DFT (r2SCAN) predicts that orthorhombic Li2PbO2 [#43] has a conduction-band density of states effective mass of 0.656 m_0, a m*_e along the lightest axis of 0.516 m_0, a heaviest principal electron mass of 1.085 m_0, a splitting between the lowest and next conduction bands at the conduction band minimum of 0.73 eV, a DOS effective mass m_d* for holes of 6.92 m_0 and a m_h* along the lightest direction of 1.114 m_0.
r2SCAN+rVV10 gives Mg3Sb2 [P-3m1] a conduction-band density of states effective mass of 0.69 m_0, a m*_e along the lightest axis of 0.22 m_0, a heaviest principal electron mass of 0.28 m_0, a splitting between the lowest and next conduction bands at the conduction band minimum of 4.06 eV, a DOS effective mass m_d* for holes of 0.50 m_0 and a m_h* along the lightest direction of 0.12 m_0. As measured, it has a hole mass of 0.57 m_e (hexagonal, density-of-states).
DFT (r2SCAN) predicts that monoclinic Ba16Re6O37 [#12] has a conduction-band density of states effective mass of 1.69 m_0, a m*_e along the lightest axis of 0.69 m_0, a splitting between the lowest and next conduction bands at the conduction band minimum of 0.36 eV, a DOS effective mass m_d* for holes of 4.04 m_0, a m_h* along the lightest direction of 0.53 m_0 and an energy separation between the highest and second-highest valence bands at the VBM k-point of 0.20 eV.
r2SCAN+rVV10 gives cubic LuCr2Ga [#225] a conduction-band density of states effective mass of 1.74 m_0, a m*_e along the lightest axis of 0.41 m_0, a heaviest principal electron mass of 0.41 m_0, a splitting between the lowest and next conduction bands at the conduction band minimum of 0.99 eV, a DOS effective mass m_d* for holes of 1.36 m_0 and a m_h* along the lightest direction of 0.70 m_0.
DFT (r2SCAN) gives cubic Li9NS3 [#221] a conduction-band density of states effective mass of 0.61 m_0, a m*_e along the lightest axis of 0.39 m_0, a heaviest principal electron mass of 0.39 m_0, a splitting between the lowest and next conduction bands at the conduction band minimum of 0.00 eV, a DOS effective mass m_d* for holes of 5.31 m_0 and a m_h* along the lightest direction of 2.17 m_0.
r2SCAN+rVV10 predicts that monoclinic AsSeI [#14] has a conduction-band density of states effective mass of 0.896 m_0, a m*_e along the lightest axis of 0.36 m_0, a heaviest principal electron mass of 1.334 m_0, a splitting between the lowest and next conduction bands at the conduction band minimum of 0.01 eV, a DOS effective mass m_d* for holes of 3.419 m_0 and a m_h* along the lightest direction of 1.493 m_0.
r2SCAN+rVV10 predicts that orthorhombic BeBr2 (beryllium dibromide) [#72] has a conduction-band density of states effective mass of 0.55 m_0, a m*_e along the lightest axis of 0.49 m_0, a heaviest principal electron mass of 0.63 m_0, a splitting between the lowest and next conduction bands at the conduction band minimum of 0.12 eV, a DOS effective mass m_d* for holes of 5.40 m_0 and a m_h* along the lightest direction of 2.20 m_0.
r2SCAN+U predicts that Cr5O12 [R-3] has a conduction-band density of states effective mass of 10.52 m_0, a closest approach in energy of the next band to the lowest conduction band in the vicinity of the CBM of 0.00 eV, a m*_e along the lightest axis of 8.19 m_0, a heaviest principal electron mass of 9.65 m_0, a splitting between the lowest and next conduction bands at the conduction band minimum of 0.10 eV and a DOS effective mass m_d* for holes of 17.95 m_0.
DFT (r2SCAN) gives cubic KAu (potassium auride) [#225] a conduction-band density of states effective mass of 1.087 m_0, a m*_e along the lightest axis of 0.362 m_0, a heaviest principal electron mass of 0.362 m_0, a splitting between the lowest and next conduction bands at the conduction band minimum of 3.34 eV, a DOS effective mass m_d* for holes of 14.615 m_0 and a m_h* along the lightest direction of 2.686 m_0.
DFT (r2SCAN) predicts that tetragonal LuOI (lutetium oxide iodide) [#129] has a conduction-band density of states effective mass of 4.73 m_0, a m*_e along the lightest axis of 1.54 m_0, a heaviest principal electron mass of 5.14 m_0, a splitting between the lowest and next conduction bands at the conduction band minimum of 0.00 eV, a DOS effective mass m_d* for holes of 3.68 m_0 and a m_h* along the lightest direction of 0.47 m_0.
DFT (r2SCAN) predicts that trigonal SeS2 (selenium disulphide) [#164] has a conduction-band density of states effective mass of 0.18 m_0, a m*_e along the lightest axis of 0.13 m_0, a heaviest principal electron mass of 0.44 m_0, a splitting between the lowest and next conduction bands at the conduction band minimum of 0.64 eV, a DOS effective mass m_d* for holes of 2.88 m_0 and a m_h* along the lightest direction of 0.48 m_0.
r2SCAN+U predicts that cubic In5Cr3O12 [#199] has a conduction-band density of states effective mass of 0.21 m_0, a closest approach in energy of the next band to the lowest conduction band in the vicinity of the CBM of 1.14 eV, a m*_e along the lightest axis of 0.33 m_0, a heaviest principal electron mass of 0.33 m_0, a splitting between the lowest and next conduction bands at the conduction band minimum of 1.26 eV and a DOS effective mass m_d* for holes of 15.23 m_0.